When Ba$_2$RuAuN (barium ruthenium gold nitride) [#123] is calculated with r2SCAN+rVV10, the mean Bader charge (Ba) is 1.26 e, the mean Bader charge (Ru) is -0.16 e, the mean Bader charge (Au) is -1.01 e and the mean Bader charge (N) is -1.36 e.

We ran DFT (r2SCAN) on MoGa5 [P6322] and found that its wavelength (dip in reflectance) is 740 nm and its reflectance (dip in reflectance) is 55 %.

We ran DFT (r2SCAN) on the W-Pt-Cu compound WPtCu [#129] and found that its electrons per atom (filled shells, W 5d) is 4.9, its band centre from the Fermi level (filled shells, W 5d) is -3.18 eV, its electrons per atom (filled shells, Pt 5d) is 8.9, its band centre from the Fermi level (filled shells, Pt 5d) is -4.09 eV, its electrons per atom (filled shells, Cu 3d) is 9.8 and its band centre from the Fermi level (filled shells, Cu 3d) is -2.51 eV.

When monoclinic Eu2AlTiO6 [P2_1/c, #14] is calculated with DFT (r2SCAN), the site moments (Eu) is 6.36 μB.

We ran r2SCAN+U+rVV10 on LiTlFe$_2$Br$_8$ (lithium thallium iron bromide) [#12] and found that its net moment is 0.00 μB/atom.

When an antimony substitutional on tin in KSnPS$_4$ [#14] is calculated with DD-RSH-CAM, the transition level above valence band (+1/-1) is 2.00 eV and the transition level below conduction band (+1/-1) is 1.11 eV.

We ran PET-OMAD-S+D3(BJ) (machine-learned potential) on Ga$_7$As$_6$Sb [#160] and found that its lowest optical phonon at the zone centre (negative if imaginary) is 30.32 cm⁻¹, its mean lattice thermal conductivity at 300 K is 17.01 W/(m K), its lattice thermal conductivity across the c axis at 300 K is 18.60 W/(m K), its lattice thermal conductivity along the c axis at 300 K is 13.84 W/(m K) and its mean lattice thermal conductivity at 300 K with a single isotope of each element is 17.27 W/(m K).

When Sr3Th3UN8 [R-3m] is calculated with r2SCAN shifted to the HSE06 gap + spin-orbit coupling, the calculated onset above band gap is 0.36 eV, the onset of direct absorption at 10 per μm is 2.93 eV, the direct absorption at 589 nm is 0.24 per μm and the efficiency of an ideal solar cell 0.5 μm thick by direct absorption is 15.0 %.

We ran DFT (r2SCAN) on Y$_2$NbRu$_5$Si$_2$ (yttrium niobium ruthenium silicide) [#127] and found that its reflectance (450 nm) is 52 %, its reflectance (550 nm) is 54 %, its reflectance (633 nm) is 50 % and its reflectance (650 nm) is 49 %.

When the Y-Pd-Ag compound YPd$_4$Ag [#216] is calculated with DFT (r2SCAN), the unscreened plasma energy of free electrons is 4.42 eV, the lowest plasmon is 8.77 eV, the plasmonic quality −ε1/ε2 at 633 nm is 0.18, the sunlight absorbed by an opaque piece is 37 %, the daylight through a 10 nm film is 23 % and the mean interband ε2 from 800 to 2500 nm is 39.

When Ta$_3$O$_2$ (tantalum oxide) [#39] is calculated with DFT (r2SCAN), the plasma frequency is 0.90 eV, the rms Fermi velocity is 3.11 ×10⁵ m/s, the resistivity times mean free path is 190 ×10⁻¹⁶ Ω m², the lowest plasma frequency is 0.81 eV, the highest plasma frequency is 1.02 eV and the resistivity times mean free path along best axis is 149 ×10⁻¹⁶ Ω m².

We ran DFT (r2SCAN) on ZrNiC (zirconium nickel carbide) [#189] and found that its nearest neighbours (Ni–C) is 2.24 Å and its nearest neighbours (Zr–C) is 2.40 Å.